Simulation summary

formula	space group	functional	remark	result
RhIr3Ca2	R-3m	PET-MAD-S 1.6 (machine-learned potential)	-	cell volume V (hexagonal axes, Z = 3) 318.8 Å³; volume per atom 17.71 Å³
Ag8Sb	I4/mmm	PBEsol	-	unit cell volume 314.7 Å³; number of formula units Z 2
Ga3AlP4	P-4m2	GFN1-xTB (tight binding)	-	cell volume V 177.7 Å³; number of formula units Z 1; volume per atom 22.21 Å³
Nb9Se	P2_1/m	r²SCAN+rVV10	-	volume of the conventional unit cell (Z = 2) 356.4 Å³
Zn6STe5	C222	PET-OMAD-S (machine-learned potential)	-	cell volume 632.9 Å³; number of formula units Z 2
PdHfS4	P2/m	rev-vdW-DF2	-	volume of the unit cell (Z = 1) 121.4 Å³
In2GaAl3P6	C222	PET-MAD-S 1.6 (machine-learned potential)	-	conventional cell volume (24 atoms) 529.9 Å³
ZrPt5	P2/m	PET-OMat-S (machine-learned potential)	-	volume of the unit cell 97.71 Å³; number of atoms in the cell 6; volume per atom 16.28 Å³
La4MgCaS6	P2/m	r2SCAN	-	unit cell volume 287.2 Å³; number of atoms in the cell 12; volume per atom 23.93 Å³
FeCo2O3F	C2/m	r²SCAN+U+rVV10	-	unit cell volume 305.8 Å³; number of formula units Z 4
PdIrGe2	Pmn2_1	r2SCAN	-	volume of the conventional unit cell (8 atoms) 126.2 Å³
Ga4AsSb3	Cmmm	PBEsol	doubtful: it relaxed to a cell whose proportions differ from the given one's by over 8%	cell volume V (16 atoms) 340.2 Å³; volume per atom 21.27 Å³
WO9S2	P2_1/c	r²SCAN+rVV10	-	cell volume (48 atoms) 643.7 Å³
SiFe2Al	Fm-3m	PBEsol	-	volume of the conventional unit cell 170.8 Å³; number of formula units Z 4
antifluorite Li2S	Fm-3m	MACE-MPA-0 (machine-learned potential)	-	unit-cell volume (Z = 4) 188.2 Å³; volume per atom 15.68 Å³
HgCs2Se2	Pbam	LAK	-	cell volume V (10 atoms) 424.2 Å³
NbTaAg2O6	R-3	SevenNet-l3i5 (machine-learned potential)	-	unit cell volume (hexagonal axes, 30 atoms) 377.0 Å³
Ag3LiNa2C6	R32	PET-MAD-S 1.6 (machine-learned potential)	-	conventional cell volume (hexagonal axes, Z = 3) 715.3 Å³; volume per atom 19.87 Å³
Pd8Zn2S	Immm	r2SCAN	-	volume of the unit cell (22 atoms) 326.7 Å³; volume per atom 14.85 Å³
Mo3WSSe7	Pm	rev-vdW-DF2	-	conventional cell volume 242.7 Å³; number of atoms in the cell 12
MoLaO4Br	Pc	r2SCAN	-	cell volume (Z = 4) 468.4 Å³
InAgSe2	R-3m	r2SCAN	-	unit-cell volume (hexagonal axes, Z = 3) 270.7 Å³
NbHfN2	P4/mmm	r2SCAN	-	volume of the unit cell 45.00 Å³; number of atoms in the cell 4
IrSI	Pmmn	r²SCAN+rVV10	-	cell volume V 149.2 Å³; number of atoms in the cell 6
GdPd3	Pm-3m	r2SCAN	-	cell volume V 69.68 Å³; number of atoms in the cell 4
Ga16BiLa15O48	R32	HSE06	-	volume of the unit cell (hexagonal axes) 2815 Å³; number of formula units Z 3
GdIr3Pt2	P6/mmm	HSE06	-	cell volume V 104.3 Å³; number of formula units Z 1; volume per atom 17.39 Å³
WAs2	P6_422	PBEsol	-	unit cell volume 143.3 Å³; number of formula units Z 3
LiGaSnSe4	C2	HSE06	-	unit cell volume (14 atoms) 376.4 Å³; volume per atom 26.89 Å³
Sn4Pb6S6Te3Se	Cm	PBEsol	-	unit cell volume (40 atoms) 1090 Å³
Pb2SnO4	P1	LDA	-	conventional cell volume 233.4 Å³; number of formula units Z 2
Ag2CuPd3	P-3m1	HISS	-	unit-cell volume 93.11 Å³; number of formula units Z 1